{"compound": "Pt2PdYGe2", "space_group": "P-3m1, No. 164", "method": "r2SCAN", "field gradient Vzz (Ge) [×10²¹ V/m²]": 10.1, "field gradient's asymmetry (Ge)": 0.00, "quadrupole coupling size (Ge) [MHz]": 47.8, "highest NQR line (Ge) [MHz]": 7.97}
{"compound": "tetragonal Nb5Te4(100)/orthorhombic antiperovskite Sr3SiO(100) interface", "method": "r2SCAN+rVV10", "remark": "this method failed a lab check: work of separation", "work of separation [J/m²]": 0.54}
{"compound": "Ga5PtSc", "space_group": "P4/mmm, No. 123", "method": "r2SCAN", "permittivity at 633 nm (ε1)": 0.59, "permittivity at 633 nm (ε2)": 26}
{"compound": "sodium aluminum hydroxycarbonate", "space_group": "Imma, No. 74", "method": "r2SCAN", "rms displacement at 298 K (H, a) [Å]": 0.156, "rms displacement at 298 K (H, b) [Å]": 0.132, "rms displacement at 298 K (H, c) [Å]": 0.149, "rms displacement at 298 K (C, a) [Å]": 0.091, "rms displacement at 298 K (C, b) [Å]": 0.099, "rms displacement at 298 K (C, c) [Å]": 0.078}
{"compound": "Mn5Zn4Te3O18", "space_group": "C2/c, No. 15", "method": "r2SCAN+U", "nearest neighbours (Te–O) [Å]": 1.90, "nearest neighbours (Zn–O) [Å]": 1.90, "nearest neighbours (Mn–O) [Å]": 2.03}
{"compound": "Ga2YbSe4", "space_group": "Cccm, No. 66", "method": "r2SCAN+rVV10", "resistivity times mean free path along worst axis [×10⁻¹⁶ Ω m²]": 613}
{"compound": "LiBH2", "space_group": "Cm, No. 8", "method": "r2SCAN", "distance to the next valence band [eV]": 1.02}
{"compound": "Sn2Ba5Sb6", "space_group": "Pbam, No. 55", "method": "r2SCAN+rVV10", "nearest neighbours (Sn–Sb) [Å]": 2.85, "nearest neighbours (Ba–Sb) [Å]": 3.45}
{"compound": "Ag4SF3", "space_group": "P2/c, No. 13", "method": "r2SCAN", "permittivity at 633 nm (ε1)": 4.3, "permittivity at 633 nm (ε2)": 2.7}
{"compound": "RhHg2KBr8", "space_group": "P-1, No. 2", "method": "r2SCAN+rVV10", "formation energy [eV/atom]": -0.76}
{"compound": "MgBaTe2", "space_group": "R-3m, No. 166", "method": "LDA", "formation energy [eV/atom]": -1.34}
{"compound": "TlAlF4", "space_group": "P4/mmm", "method": "r2SCAN + spin-orbit coupling", "r2SCAN gap with the coupling [eV]": 4.49}
{"compound": "amorphous Si65N25H10 at 2.596 g/cm³", "method": "r2SCAN+rVV10", "remark": "a learned potential made the glass", "Cahill-Pohl minimum thermal conductivity at 300 K [W/(m K)]": 1.3, "Cahill-Pohl minimum thermal conductivity at high temperature [W/(m K)]": 1.7, "longitudinal speed of sound [km/s]": 8.38, "transverse speed of sound [km/s]": 4.73}
{"compound": "Al3Cu3Zr2Sc", "space_group": "Amm2, No. 38", "system": "(131) surface plane, 2 Cu termination above ScZr", "method": "r2SCAN", "work function [eV]": 3.95}
{"compound": "C24H24N2O2", "space_group": "P-1, No. 2", "method": "r2SCAN+rVV10", "mean Bader basin volume (C) [Å³]": 9.0, "mean Bader basin volume (H) [Å³]": 6.7, "mean Bader basin volume (O) [Å³]": 17.8, "mean Bader basin volume (N) [Å³]": 21.2}
{"compound": "SnInPt", "space_group": "F-43m, No. 216", "method": "r2SCAN", "bulk modulus [GPa]": 108}